crystal & space group & system & functional & remark & result \\
\hline
trigonal HfMoS$_{3}$Te & P3m1, No. 156 & constrained to the TiMoS$_{3}$Te lattice & rVV10 & - & density of states within about 0.2 eV of the Fermi level 0.321 states/eV per atom \\
hexagonal Ta-Mo-Rh compound TaMoRh$_{6}$ & P$\bar{6}$m2, No. 187 & - & r²SCAN & - & bulk modulus 292 GPa \\
cubic Zr-Co-Ni-In compound ZrCoNiIn & F$\bar{4}$3m, No. 216 & - & r²SCAN & - & interband ε2 (0.5 eV) 8.4; interband ε2 (0.75 eV) 10; interband ε2 (1 eV) 15; interband ε2 (1.25 eV) 18; interband ε2 (1.5 eV) 22; interband ε2 (2 eV) 24 \\
orthorhombic strontium indium sulfide (SrIn$_{2}$S$_{4}$) & Fddd, No. 70 & indium self-interstitial & r²SCAN+rVV10 with HSE06 band edges & further charges may be stable & transition level above valence band (+3/+2) 0.82 eV; transition level below conduction band (+3/+2) 2.40 eV; transition level above valence band (+2/+1) 0.82 eV; transition level below conduction band (+2/+1) 2.39 eV; transition level above valence band (+1/0) 3.17 eV; transition level below conduction band (+1/0) 0.04 eV \\